Calculated properties

Na2ZnSiO4 (space group Pc), at 600 K
functional: r2SCAN meta-GGA
lattice thermal conductivity within one 100 nm grain (a): 2.2 W/(m K)
lattice thermal conductivity within one 100 nm grain (b): 1.7 W/(m K)
lattice thermal conductivity within one 100 nm grain (c): 2.4 W/(m K)